Calculated properties

DFT-PBEsol run on sodium lithium chromium oxide (NaLi2CrO4) [I-42m], under 5 GPa finished: magnetic moment per atom = 0.12 μ_B/atom
DFT-r2SCAN run on La-Co-Ag compound LaCoAg [C2/m] finished: magnetic moment per atom = 0.00 μ_B/atom
DFT-r2SCAN run on Co-Ni-Be compound CoNi4Be8 [I4/mmm] (remark: the magnetic order is undecided) finished: magnetic moment per atom = 0.07 μ_B/atom
DFT-r2SCAN run on yttrium gold fluoride (YAuF6) [C2/m] finished: magnetic moment per atom = 0.00 μ_B/atom
r2SCAN+rVV10 run on Pt15Hg2Pb4Bi8Te2 [R-3m] finished: magnetic moment per atom = 0.00 μ_B/atom
DFT-r2SCAN run on nickel silver copper oxide (NiAg2CuO4) [P2/m], biaxially strained by -0.5% in the (001) plane finished: magnetic moment per atom = 0.33 μ_B/atom
r2SCAN+D3(BJ)-ATM run on VWS3Se [P3m1], under 6 GPa finished: magnetic moment per atom = 0.15 μ_B/atom
DFT-r2SCAN run on lithium telluride (Li3Te2) [P-1] finished: magnetic moment per atom = 0.00 μ_B/atom